Simulation summary

Ca₂GeSe₄ (space group Ama2), same cell size and shape as Sr₂GeSe₄ | PBEsol | wavenumber of the lowest-lying optical phonon at the Brillouin zone centre (negative if imaginary): -29.90 1/cm | mean electronic dielectric constant ε_∞: 6.531 | directionally averaged long-wavelength refractive index: 2.556
AlHf₂N₆Nb₃ (space group Amm2) | SevenNet-0 (machine-learned potential) | wavenumber of the lowest-lying optical phonon at the Brillouin zone centre (negative if imaginary): -58.86 1/cm
AsIn₅N₄ (space group Imm2) | PET-OMat-S (machine-learned potential) | wavenumber of the lowest-lying optical phonon at the Brillouin zone centre (negative if imaginary): 57.67 1/cm
As₂B₄BiN (space group I-4) | HSE06 | wavenumber of the lowest-lying optical phonon at the Brillouin zone centre (negative if imaginary): 165.7 1/cm